First-principles data

Formula & Space group & Case & Method & Remark & Result & experimental value \\
\hline
Hg₂GeI₆ & C2/m & - & r²SCAN+rVV10 & - & Hg 5d electron count per atom (filled states) 10; occupied Hg 5d band center relative to the valence band maximum -6.40 eV; Ge 4s electron count per atom (filled states) 2.0; occupied Ge 4s band center relative to the valence band maximum -6.55 eV; Ge 4p electron count per atom (filled states) 1.9; I 5p electron count per atom (filled states) 5.3 & - \\
AlReO4 & C2/m & - & r²SCAN & - & mass per unit volume 7.90 g/cc; atomisation energy per atom 6.13 eV per atom; electronic DOS g(E_F) 0.166 per eV per atom & - \\
ThPt₂Ge₂(001) surface & P4/nmm & outermost layer Pt, subsurface 2 Ge and, on the other side, outermost layer Th, subsurface Ge & r²SCAN & - & mean specific surface energy 1.74 J/m²; isotropic part of the mean tensile surface stress 0.3 N/m & - \\
Sr3ScIrO6 & R-3c & - & r²SCAN & - & heat of formation -2.79 eV per atom & - \\
bismuth orthoniobate (BiNbO₄) & C2/c & - & r²SCAN & - & calculated bandgap 2.53 eV & BiNbO4 (phase not stated): band gap = 3.5 eV \\
NiH₆I₂ & C2/m & - & r²SCAN + SOC & - & spin splitting of the valence band 0.00 meV; coefficient α of the SOC-induced valence-band spin splitting 0.00 eV Å; magnitude of the conduction-band spin splitting 0.00 meV; conduction-band spin-splitting constant α 0.00 eV Å & - \\
C₆H₁₄Mn₂N₂O₁₀P₂ & P2₁/c & - & r²SCAN+rVV10 shifted to the HSE06 gap & - & principal refractive index at 589 nm (axis inclined 36° to c) 1.62; RI at 589 nm (along b) 1.62; index of refraction at 27° to the a-axis for a wavelength of 589 nm 1.70 & - \\
C15H17NO2S & P21 & - & r²SCAN+rVV10 & - & magnitude of the S quadrupole coupling constant 4.90 MHz; highest S NQR frequency 2.50 MHz & - \\
V₁₀Ga₆C & P3̄1m & - & r²SCAN & - & G-modulus 103 GPa; Young's modulus E 256 GPa; transverse contraction ratio 0.24; mass per unit volume 6.91 g/cc; B 161 GPa; A_U 0.23 & - \\
In15Ga9Te12As2Se10 & Cm & close pair & r²SCAN+rVV10 & doubtful: the cells may differ in a second way, such as a distortion that only some of them made, so their differences needn't come from the stated change & calculated widest gap in the density of states around E_F 0.504 eV; calculated ε(lowest unoccupied) − ε(highest occupied) 0.504 eV & - \\
Ti₂CoIn & C2/m & - & r²SCAN & metallic, and in good metals electrons carry most of the heat & bulk modulus divided by modulus of rigidity 2.21; longitudinal speed of sound 5.16 km/s; S-wave velocity V_S 2.74 km/s; Debye velocity 3.06 km/s; T_D 356 K; minimum lattice thermal conductivity κ_min 0.90 W m⁻¹ K⁻¹ & - \\
Hf2PdGa & P4/mmm & - & r²SCAN & - & (ρλ)_max (worst transport axis) 16.7 ×10⁻¹⁶ Ω m² & - \\
V2GaC & P63/mmc & dilute O solute on C's site & r²SCAN & with a chemical potential of -1.49 eV for the replaced atom & solution enthalpy referenced to the pure solute element -3.33 eV & - \\
Hg₃AsBr₃ & Pnma & - & r²SCAN+rVV10 & - & bulk modulus B_0 25 GPa & - \\
Ti₂AlN(0001)/trigonal Si₃N₄(101̄0) interface & - & - & r²SCAN+rVV10 & this method failed a lab check: work of separation & W_sep 4.53 J/m² & - \\
Gd₃Mg₃HgIn₂ & P6̄2m & - & r²SCAN & - & magnitude of the Mg quadrupole coupling constant 0.595 MHz; highest Mg NQR frequency 0.161 MHz; V_zz(In) -8.79 ×10²¹ V/m²; asymmetry parameter of the electric field gradient at In 0.03; magnitude of the In quadrupole coupling constant 164 MHz; highest In NQR frequency 27.3 MHz & - \\
ordered Ba₀.₅Ca₀.₅Sb₂(001) surface & Pm & outermost layer Ba, subsurface Sb & r²SCAN+rVV10 & - & electron work function 2.35 eV & - \\
greenockite (cadmium monosulfide) & - & electrons in the conduction band & HSE06 + SOC & - & S (900 K, doping 1e+19 cm⁻³) -226 μV K⁻¹; S (900 K, doping 1e+20 cm⁻³) -81 μV K⁻¹ & - \\
Ti2RuAl3 & P63/mmc & - & r²SCAN & - & Im ε_inter at ħω = 3 eV 12; Im ε_inter at ħω = 5 eV 9.3 & - \\
titanite-type CaSi₂O₅ & C2/c & - & r²SCAN+rVV10 & - & bulk modulus B_0 185 GPa & bulk modulus = 178.2 GPa (titanite A2/a, isothermal, A2/a phase stable above about 0.2 GPa, K' fixed at 4, high-pressure X-ray diffraction) \\
rhombohedral LaFeO3 & R-3c & (11-20) surface, ending in 2 O over O & r²SCAN+U & - & offset of occupied surface levels above the VB edge 0.16 eV; azimuthally averaged tensile surface stress 1.7 N/m & - \\
MgSnAt4 & - & neutral At vacancy (next to 1 Mg and 2 Sn) in a sheet, 36-atom cell & r²SCAN+rVV10 & - & E_vac − E_CBM 3.99 eV & - \\
ScZrFeNi & P4mm & - & r²SCAN & - & second-order elastic constant C11 205 GPa; second-order elastic constant C12 73.5 GPa; second-order elastic constant C13 60.2 GPa; second-order elastic constant C33 183 GPa; second-order elastic constant C44 37.3 GPa; second-order elastic constant C66 45.0 GPa & - \\
AgBi₂InS₅ & Cmc2₁ & Bi(In), at the chemical potential limit most favorable to the defect & r²SCAN with HSE06 band edges & further charges may be stable & energy of formation for net charge 0 with the electron chemical potential at the VBM -0.10 eV & - \\
Er₅Ru₁₉P₁₂ & P6̄2m & - & r²SCAN & - & N(E_F) 0.41 per eV per atom & - \\
GaSnBrCl₄ & C2/m & - & HSE06 & - & calculated bandgap 3.92 eV & - \\
GaP(100) with a WSe₂(0001) overlayer & - & - & r²SCAN+rVV10 with HSE06 band edges & - & hole barrier from the film into the substrate -0.02 eV; electron barrier from the substrate into the film -0.82 eV & - \\
Au2In2Se3S & C2 & - & r²SCAN+rVV10 and r²SCAN & - & second-order elastic constant C44 14.8 GPa; second-order elastic constant C55 8.3 GPa; second-order elastic constant C66 25.6 GPa; second-order elastic constant C15 -1.1 GPa; second-order elastic constant C25 6.9 GPa; second-order elastic constant C35 2.1 GPa & - \\
MnSn & P2₁3 & - & MS1 & - & D(E) averaged from about 0.2 eV below to about 0.2 eV above E_F 0.777 states/eV per atom; spin polarisation near the Fermi level -43.25 %; maximum spin magnetic moment on a single atom 3.729 μB & - \\
YSc₂As & Cmcm & - & r²SCAN & - & heat of formation -0.85 eV per atom & - \\
TiAl₂Si₂ & P3̄m1 & - & PET-MAD-S 1.6 (machine-learned potential) & - & VRH shear modulus G 28.29 GPa; Hill-averaged Young's modulus 78.28 GPa; C11 144.6 GPa; C12 121.3 GPa; C13 69.27 GPa; C33 199.0 GPa & - \\
GdNiP & P6₃/mmc & - & r²SCAN & - & N(E_F) 0.37 per eV per atom & - \\